Calculated properties

Formula; Symmetry; Functional; Remark; Result
La2NiIr2; Immm; r2SCAN; -; "field gradient Vzz (La) 8.59 ×10²¹ V/m²; quadrupole coupling size (La) 42.8 MHz; highest NQR line (La) 9.14 MHz; field gradient Vzz (Ni) 1.49 ×10²¹ V/m²; field gradient's asymmetry (Ni) 0.46"
MgGeI₄; C2/m, monoclinic; r2SCAN + spin-orbit coupling; -; "valence spin splitting 0.00 meV; valence spin splitting coefficient α 0.00 eV Å; conduction spin splitting 0.00 meV; conduction spin splitting coefficient α 0.00 eV Å"
La3Mg2Au3Al; Amm2; r2SCAN; -; "plasma frequency 3.17 eV; rms Fermi velocity 3.72 ×10⁵ m/s; resistivity times mean free path 19.4 ×10⁻¹⁶ Ω m²; lowest plasma frequency 2.38 eV; highest plasma frequency 4.20 eV; resistivity times mean free path along best axis 11.8 ×10⁻¹⁶ Ω m²"
BiSb₃Te₆; C2, monoclinic; PBEsol; doubtful: a label or description may not fit the structure that was computed; density of states within about 0.4 eV of the Fermi level 0.587 states/eV per atom